Simulation summary

At the HSE06 level, YLuCo4Ge4 (No. 65) shows an electronic DOS in a window of about ±0.4 eV centered on the Fermi energy of 0.256 states/eV per atom, a GH of 96.77 GPa, an E_Hill of 237.8 GPa, a highest Gamma-point phonon wavenumber of the calculated cell of 322.0 cm-1, a mixing energy relative to YCo2Ge2 and LuCo2Ge2 in the I4/mmm structure of 0.879 meV per atom and a polycrystalline Poisson's ratio ν (Hill average) of 0.229.
At the r²SCAN+rVV10 level, a film of Cr(110) on CaZrO3(001) (orthorhombic perovskite type) (remark: this method failed a lab check: a work of adhesion's change between two substrates) shows a reversible work per unit area to separate the interface into two free surfaces of 2.00 J/m2, an adhesion energy Wad (capped at twice the metal's surface energy) of 2.00 J/m2 and a Young contact angle θY of 111 degrees.
At the r2SCAN level, Zr2MnFe (No. 123) shows a spectral reflectance R(λ) at 450 nm of 45 %, a spectral reflectance R(λ) at 550 nm of 43 %, a spectral reflectance R(λ) at 633 nm of 45 % and a spectral reflectance R(λ) at 650 nm of 46 %.
At the r2SCAN level, SrNiRhSn2 (No. 129) shows a theoretical band gap including spin-orbit coupling of 0.00 eV.
At the DD-RSH-CAM level, an indium antisite on the tellurium site in In2TeO6 (No. 150) (site 1a: 0 0 0) shows a (0/2+) charge transition level above the VBM of 1.77 eV, a (0/2+) charge transition level below the CBM of 2.66 eV, a (2-/0) charge transition level above the VBM of 2.32 eV, a (2-/0) charge transition level below the CBM of 2.11 eV, a (3-/2-) charge transition level above the VBM of 3.66 eV and a (3-/2-) charge transition level below the CBM of 0.77 eV.
According to r²SCAN+rVV10 shifted to the HSE06 gap, C11H9AuCl3N (P-1) has a long-wavelength refractive index of 1.92, an optical dielectric constant of 3.69, an index of refraction at 589 nm of 2.01, an optical anisotropy Δn in the long-wavelength limit of 0.227, a refractive-index anisotropy at 589 nm of 0.265 and a direct absorption onset at α = 1 μm⁻¹ of 2.62 eV.
At the r²SCAN+rVV10 with HSE06 band edges level, the bismuth self-interstitial in BaBi2O4 (No. 12) (remark: further charges may be stable) shows an emission FWHM at 300 K for electron capture in charge state +2 of 0.49 eV.
According to r²SCAN+rVV10, Sr4LaSe5 (I4/mmm) (remark: metallic, and in good metals electrons carry most of the heat) has a B/G of 1.59, a longitudinal speed of sound of 4.40 km s⁻¹, a transverse wave speed cT of 2.58 km s⁻¹, an average sound speed v_avg of 2.86 km s⁻¹, a T_Debye of 274 K and a minimum lattice thermal conductivity of 0.55 W/(m·K).
At the r2SCAN level, Ti3Ir2Ga3 (P-62m) shows a shear modulus of 76.4 GPa, a Young's modulus E of 198 GPa, a Poisson's ratio ν of 0.30, a volumetric mass density of 9.73 g/cm3, a bulk modulus −V(∂P/∂V) of 163 GPa and a universal elastic anisotropy index of 0.42.
According to HSE06, L21 Ru2CrSn has a conduction-band density-of-states effective mass of 2.5 mₑ, an electron effective density of states (Nc) at 300 K of 9.6e+19 per cm³, a mh* of 0.41 mₑ, a density-of-states mass md* for holes of 0.40 mₑ and a valence band effective density of states Nv at 300 K of 6.4e+18 per cm³.
At the r²SCAN+U level, Li2Fe2NpO6 (No. 12) shows an energy above the convex hull of 133 meV per atom, a volumetric mass density of 6.16 g/cm3 and an energy of formation including the spin-orbit interaction of -2.341 eV per atom.
At the r²SCAN+rVV10 level, RaPtCl5 (No. 15) shows a hole mass parallel to the c-axis of 0.035 mₑ and a b-axis hole effective mass of 9.1 mₑ.
According to HSE06 + spin-orbit coupling, the interface of AlAs with InP (substrate: In0.8125Al0.1875P(001)) has a conduction band offset of the second layer with respect to the first layer of -0.312 eV, a valence band offset of the first layer with respect to the second layer of -0.049 eV, a theoretical bandgap of the first layer of 1.766 eV and a theoretical bandgap of the second layer of 1.405 eV.
According to r2SCAN, a tungsten-on-chromium substitution in MoCr4Pt (No. 216) (1 out of 16) has an a-axis length of 6.759 angstrom, a mean distance between the dopant and its 6 nearest neighbours of 2.476 angstrom and a relative variation of the volume per atom of 1.920 %.
At the r2SCAN level, ScPtCuZn (No. 216) shows a bulk modulus of 137 GPa.
At the r2SCAN level, Ca2BiO2(AsO4) (No. 36) shows a C11 of 137 GPa, a C12 of 28.8 GPa, a C13 of 53.9 GPa, a C22 of 88.9 GPa, a C23 of 53.3 GPa and a C33 of 184 GPa.